Computed values

We ran DFT-r2SCAN on Al<sub>2</sub>C<sub>4</sub>Ti<sub>3</sub>W<sub>3</sub> (P3m1) and found that its cell volume (Z = 1) is 148.3 Å³.